First-principles data

We ran HSE06 hybrid DFT on the beryllium–sulfur complex (Be_Si–S_C) in 4H-SiC (#186) and found that its (0/+) donor level above the valence band is 0.01 eV and its (0/+) donor level below the conduction band is 3.13 eV.
When Se on P's site in HgP2 (P43212) (site 8b at 0.02 0.02 0.63) is calculated with r2SCAN with HSE06 band edges, the (-/+) transition level above the valence band is 1.36 eV and the (-/+) transition level below the conduction band is 0.46 eV.
We ran HSE06 hybrid DFT on a sulfur-on-boron antisite defect (S_B) in B₂CS (#122) and found that its (0/+) donor level above the valence band is 0.96 eV, its (0/+) donor level below the conduction band is 1.26 eV, its (-/0) acceptor level above the valence band is 1.74 eV and its (-/0) acceptor level below the conduction band is 0.48 eV.
When C on N's site in Zn4P6ON12 (I-43m) is calculated with HSE06 hybrid DFT, the (0/+) donor level above the valence band is 0.32 eV, the (0/+) donor level below the conduction band is 4.31 eV, the (-/0) acceptor level above the valence band is 2.36 eV and the (-/0) acceptor level below the conduction band is 2.28 eV.
When interstitial hydrogen (Hᵢ) in ordered Hg₀.₂₅Cd₀.₇₅Te (#121) is calculated with DD-RSH-CAM, the (-/+) transition level above the valence band is 1.33 eV and the (-/+) transition level below the conduction band is 0.14 eV.
When an arsenic monovacancy (V_As) in LaAs₂ (#14) (on the 4e position, fractional coordinates 0.46, 0.15, 0.67) is calculated with r2SCAN+rVV10 with HSE06 band edges (remark: further charges may be stable), the (0/+) donor level above the valence band is 0.39 eV and the (0/+) donor level below the conduction band is 0.01 eV.
We ran HSE06 hybrid DFT on an antimony-for-germanium substitution (Sb_Ge) in topaz-type Al₂GeO₄F₂ and found that its (0/+) donor level above the valence band is 4.28 eV, its (0/+) donor level below the conduction band is 2.19 eV, its (-/0) acceptor level above the valence band is 4.49 eV and its (-/0) acceptor level below the conduction band is 1.98 eV.
When a nitrogen-for-germanium substitution (N_Ge) in BaSi2-type BaGe₂ (crystallographic site 4c, frac. coords. [0.2, 0.25, 0.46]) is calculated with DD-RSH-CAM (remark: further charges may be stable), the (-/+) transition level above the valence band is 0.88 eV and the (-/+) transition level below the conduction band is 0.10 eV.
When the gallium–nitrogen complex (Ga_In–N_O) in bixbyite In₂O₃ (#206) is calculated with PBE0 (remark: the host may rearrange around Ga_In–N_O(+4)), the (3+/4+) transition level above the valence band is 1.10 eV.
When a lithium-for-calcium substitution (Li_Ca) in anti-Ruddlesden-Popper Ca₄Sb₂O (#139) (crystallographic site 4c, frac. coords. [0, 0.5, 0]) is calculated with DD-RSH-CAM, the (-/0) acceptor level above the valence band is 0.01 eV and the (-/0) acceptor level below the conduction band is 1.72 eV.
We ran r2SCAN with HSE06 band edges on Zr on Lu's site in scheelite-type LuVO4 (I41/a) (remark: further charges may be stable) and found that its (0/+) donor level above the valence band is 3.34 eV and its (0/+) donor level below the conduction band is 0.84 eV.
When interstitial sodium (Naᵢ) in baddeleyite (ZrO₂) is calculated with r2SCAN with HSE06 band edges (remark: further charges may be stable), the (0/+) donor level above the valence band is 4.69 eV and the (0/+) donor level below the conduction band is 0.51 eV.